Calculated properties

At the DFT-r2SCAN level, LuZn3 in P63/mmc shows a volume of the unit cell of 138.2 Å³, a number of formula units Z of 2 and a volume per atom of 17.28 Å³.
At the DFT-PBEsol level, TaTiAl6 in C2/m shows a volume of the unit cell of 249.3 Å³ and a number of formula units Z of 2.
At the DFT-r2SCAN level, ThCr2Si2-type BaRu2As2 shows a volume of the unit cell (Z = 2) of 214.7 Å³.
According to vdW-DF2, Cd8S7Se in P3m1, trigonal has a volume of the unit cell of 447.1 Å³, a number of formula units Z of 1 and a volume per atom of 27.95 Å³.
According to PET-OMAD-S (machine-learned potential), Lu2Ru2GeSi in Pmn21, orthorhombic has a volume of the unit cell (12 atoms) of 205.2 Å³.
According to DFT-PBEsol, Ag3SBr in Fmm2 has a volume of the unit cell (40 atoms) of 850.6 Å³.
According to DFT-r2SCAN, half-Heusler MnNiSb has a volume of the unit cell (12 atoms) of 204.7 Å³.
According to SevenNet-0 (machine-learned potential), LaCaAu2Ga2 in C2/m, monoclinic has a volume of the unit cell (12 atoms) of 279.5 Å³.
At the r2SCAN+rVV10 level, AgGa3(NO2)4(NO3)16 in P1 shows a volume of the unit cell of 972.0 Å³ and a number of atoms in the cell of 80.
At the r2SCAN+U level, MgNpO4 in Cmmm, orthorhombic shows a volume of the unit cell (12 atoms) of 148.2 Å³.
According to PET-OMAD-S (machine-learned potential), Cd3Zn2S3Se2 in P1, triclinic has a volume of the unit cell of 235.8 Å³ and a number of formula units Z of 1.
According to DFT-HSE06, Au6CdAg in Cmmm has a volume of the unit cell (16 atoms) of 285.6 Å³.